GaAlSb2 (I-42d) was studied in r2SCAN, where its VBM shift per unit temperature at 300 K excluding lattice expansion equals 0.14 meV/K, its VBM ZPR (fixed lattice) equals 18 meV and its valence band edge shift at 300 K (fixed lattice) equals 49 meV.
Hole transport in La$_{6}$MgSn$_{2}$S$_{14}$ (P3) was studied in r2SCAN + SOC, where its (PF/τ)_max (300 K) equals 4.4 ×10¹⁰ W/(m K² s), its (PF/τ)_max (600 K) equals 11 ×10¹⁰ W/(m K² s) and its (PF/τ)_max (900 K) equals 16 ×10¹⁰ W/(m K² s).